Calculated properties

formula & symmetry & functional & volume of the unit cell [Å³] & number of atoms in the cell \\
\hline
tetragonal Sr₂NbWO₆ & P4/m & DFT (PBEsol) & 127.2 & 10 \\